Computed values

| Crystal | Symmetry | System | Functional | Remark | Result |
|---|---|---|---|---|---|
| BaGa4Al3 | P4/mmm, No. 123 | - | r2SCAN meta-GGA | - | absorption cross section per particle volume (C_abs/V) for a small sphere immersed in water, 400 to 700 nm 10 μm²/μm³; absorption cross section per particle volume (C_abs/V) for a small sphere immersed in water, 700 to 1350 nm 3.1 μm²/μm³ |
| CuGaSeS | Cc, No. 9 | - | HSEsol | - | volume per atom 19.8 A^3/atom |
| CsEuMgTe3 | Cmcm, No. 63 | - | r2SCAN+rVV10 | - | density of states at the Fermi level with spin-orbit coupling 0.55 per eV per atom |
| HfTi3N4 | Cmmm, No. 65 | - | r2SCAN meta-GGA | - | root mean square displacement (RMSD) of N along the crystallographic a axis at 298 K 0.058 Å; N rms displacement from equilibrium along b, ⟨u_b²⟩^(1/2), at 298 K 0.061 Å; root-mean-square displacement of nitrogen along the c axis at 298 K 0.058 Å |
| InP/In0.8125Al0.1875As0.75P0.25 heterojunction on InP(001) | - | - | HSE06 + SOC | - | CBM of In0.8125Al0.1875As0.75P0.25 relative to InP -0.096 eV; VBM of InP relative to In0.8125Al0.1875As0.75P0.25 -0.302 eV; calculated bandgap of InP 1.384 eV; calculated bandgap of In0.8125Al0.1875As0.75P0.25 0.986 eV |
| Sr2TeSe | R-3m, No. 166 | at a temperature of 600 K | r2SCAN+rVV10 | - | phonon frequency at which cumulative κ_lat reaches 50% of the total 61 cm^-1; phonon frequency at which cumulative κ_lat reaches 90% of the total 111 cm^-1 |
| Zr3Co2IrGa3 | P-62m, No. 189 | - | r2SCAN meta-GGA | - | Fermi-level DOS projected onto Zr 4d orbitals (per eV per Zr atom) 0.62; Fermi-level DOS projected onto Co 3d orbitals (per eV per Co atom) 0.59; Fermi-level DOS projected onto Ir 5d orbitals (per eV per Ir atom) 0.67; Fermi-level DOS projected onto Ga 4s orbitals (per eV per Ga atom) 0.019; Fermi-level DOS projected onto Ga 4p orbitals (per eV per Ga atom) 0.44 |
| a-SiBiPbOx (Si:Bi:Pb = 39:33:28) | - | - | r2SCAN+rVV10 | a learned potential made the glass; this method failed its lab check; its conductivities tend to be low | κAF at 600 K 0.473 W/mK |
| Ti3Mo2Al (110) | P4/mmm, No. 123 | 9.1 Å thick film | r2SCAN meta-GGA | - | surface energy γ 2.23 J/m^2 |
| La3SbTe2 | Immm | - | r2SCAN+rVV10 | - | ωp 4.19 eV; root mean square (RMS) electron velocity on the Fermi surface 6.57 ×10⁵ m/s; product of electrical resistivity ρ and carrier mean free path λ 18.9 ×10⁻¹⁶ Ω m²; plasma frequency along the direction where it is lowest 4.02 eV; largest intraband plasma frequency 4.43 eV; ρ × λ (best axis) 17.4 ×10⁻¹⁶ Ω m² |
| Y3Pd2Al | P4/mmm, No. 123 | - | r2SCAN meta-GGA | - | calculated band gap Eg 0.00 eV |
| SrMn2O4 | Pbcm | - | r2SCAN+U | - | ΔE to next VB (same spin) 0.00 eV |